Calculated properties

Calculations on CuInZrS₃ [Cmcm, No. 63] with DFT-r2SCAN yield an energy above the hull (EAH) of 25 meV/atom, an energy of cohesion of 4.59 eV per atom and a density ρ of 4.79 g/cm³.
With DFT-r2SCAN, we obtain for Tm₆ReO₁₂ [R3̄, No. 148] (for T = 600 K) a constant-volume heat capacity of 3.04 MJ/(m³ K).
With DFT-r2SCAN, we obtain for CaBiO₃ [Pnma, No. 62] a density of states at the Fermi level of 0.18 per eV per atom.
With DFT-HSE06, we obtain for CoCN₂ [P6₃/mmc, No. 194] (-3% equibiaxial strain in (0001)) a density of states within about 0.2 eV of the Fermi energy of 0.246 states/eV per atom, an E(ε) − E(0) of 13.96 meV/atom and a mean in-plane stress σ∥ (positive = tensile) of -8.933 GPa.
Calculations on Ni₅Al₆ [Immm, No. 71] with DFT-r2SCAN yield a hyperbolic spectral bandwidth Δ(ħω) of 0.00 eV and a mean imaginary part of the interband dielectric function from 800 to 2500 nm of 34.
With DFT-r2SCAN, we obtain for Zr₂W₃Si₄ [P2₁/c, No. 14] a N(EF) including spin-orbit coupling of 0.53 per eV per atom and a spin-orbit-corrected cohesive energy E_coh of 6.38 eV per atom.
Calculations on SiO₂ [C222, No. 21] with DFT-r2SCAN yield an average atomic basin volume of silicon from Bader analysis of 2.7 Å3 and an average atomic basin volume of oxygen from Bader analysis of 18.7 Å3.
Calculations on Pt₂CuGa [Pmmm, No. 47] with r2SCAN+SOC yield an E_form of -0.45 eV per atom.